DFT (r2SCAN) predicts that thio-LISICON Li4GeS4 has a mean phonon frequency (Li) of 294 cm-1, a mean phonon frequency (Ge) of 211 cm-1 and a mean phonon frequency (S) of 229 cm-1. DFT (r2SCAN) gives AuCu3-type Pt3Y a magnetic moment of 0.00 μB per atom.